Calculated properties

TlH3As4O12 (space group P1, no. 1) | DFT-r2SCAN | C11: 110 GPa | C12: 12.2 GPa | C13: 24.5 GPa | C22: 79.5 GPa | C23: 11.5 GPa | C33: 43.0 GPa
La2Sc2Pt2O (space group I4/mmm, no. 139) | DFT-r2SCAN | C11: 135 GPa | C12: 90.5 GPa | C13: 86.8 GPa | C33: 118 GPa | C44: 28.9 GPa | C66: 42.3 GPa
SrNiRuGa2 (space group I-4m2, no. 119) | DFT-r2SCAN | C11: 140 GPa | C12: 44.9 GPa | C13: 46.3 GPa | C33: 83.8 GPa | C44: 42.5 GPa | C66: 48.6 GPa
Lu2WO6 (space group P2/c, no. 13) | DFT-r2SCAN | C44: 89.4 GPa | C55: 97.0 GPa | C66: 65.2 GPa | C15: -6.2 GPa | C25: -10.8 GPa | C35: -28.7 GPa